DFT results

formula  symmetry  case  functional  remark  result
tetragonal CsHF  #139  -  r²SCAN+rVV10  -  electron mass (in the ab plane) 0.90 m_e; electron mass (along c) 0.65 m_e
tetragonal Y2IrCu3Ge4  #115  -  r2SCAN  -  formation energy -0.55 eV/atom
triclinic Mg2HfTiN4  #2  ordered P-1 structure  PET-OMAD-S (machine-learned potential)  -  formation energy -1.54 eV/atom
monoclinic IrSbAs  #14  free holes  r²SCAN + SOC  The undoped crystal's own electrons and holes change the coefficient by 10 μV/K or more up to 10¹⁸ per cm³ at 900 K, and the second set's often at heavier doping and lower temperature too. Those values hang on the gap, and on giving electrons and holes the same relaxation time. r2SCAN usually makes a gap too narrow. HSE06 gives these bands a gap of 1.22 eV  Seebeck coefficient at 300 K (doping 1e+18 per cm³) 538 μV/K; Seebeck coefficient at 300 K (doping 1e+19 per cm³) 342 μV/K; Seebeck coefficient at 300 K (doping 1e+20 per cm³) 168 μV/K; Seebeck coefficient at 300 K (doping 1e+21 per cm³) 58 μV/K
rhombohedral Rb3Pa3UN8  #166  -  r2SCAN  -  volume 19.9 Å³/atom
orthorhombic KYMgSe3  #63  -  r²SCAN+rVV10  -  mean Bader basin volume (K) 22.4 Å³; mean Bader basin volume (Y) 15.3 Å³; mean Bader basin volume (Mg) 6.2 Å³; mean Bader basin volume (Se) 41.5 Å³
Ra2ZrSnO6  Fm-3m  Rb substituting for Ra, 1 in 8  LDA  doubtful: it includes the strain energy of another functional's geometry  substitution energy 4.28 eV
Ca2Ag2US6  C2/m  -  r²SCAN+rVV10  -  electron mass (at 4° from c) 17 m_e
MgTe  F-43m  Te vacancy  HSE06  -  transition level above valence band (+2/0) 1.75 eV; transition level below conduction band (+2/0) 1.58 eV; transition level above valence band (0/-1) 2.94 eV; transition level below conduction band (0/-1) 0.39 eV
monoclinic PdCu2Bi  #12  -  r²SCAN+rVV10  -  net magnetic moment 0.00 μB/atom
tetragonal Mn6AlGe  #123  -  r2SCAN  -  density 6.39 g/cm³
rhombohedral La8GeSb3Te4  #166  -  r²SCAN+rVV10  -  elastic constant (C11) 101 GPa; elastic constant (C12) 30.7 GPa; elastic constant (C13) 45.1 GPa; elastic constant (C33) 82.8 GPa; elastic constant (C44) 49.3 GPa; elastic constant (C14) -21.2 GPa
Ag2CdSnSe2S2  Fmm2  -  r²SCAN + SOC  The undoped crystal's own electrons and holes change the coefficient by 10 μV/K or more up to 10¹⁹ per cm³ at 600 K and up to 10²⁰ at 900 K, and the second set's often at heavier doping and lower temperature too. Those values, of which some even have their sign reversed, hang on the gap, and on giving electrons and holes the same relaxation time. r2SCAN usually makes a gap too narrow. HSE06 gives these bands a gap of 0.91 eV  undoped Seebeck coefficient (a, 300 K) -153 μV/K; undoped Seebeck coefficient (a, 600 K) -68 μV/K; undoped Seebeck coefficient (a, 900 K) -30 μV/K; undoped Seebeck coefficient (b, 300 K) -590 μV/K; undoped Seebeck coefficient (b, 600 K) -305 μV/K; undoped Seebeck coefficient (b, 900 K) -212 μV/K
rhombohedral Ta2CrFe3  #166  -  r2SCAN  -  log moment slope with log volume 3.42; hydrostatic bulk modulus 197 GPa
orthorhombic Y3Pt7Ge2  #65  -  r2SCAN  -  states at the Fermi level 0.37 per eV per atom
Pt5Cd  P4/mmm  -  PBEsol  without LO-TO splitting  highest zone-center phonon frequency 188 cm-1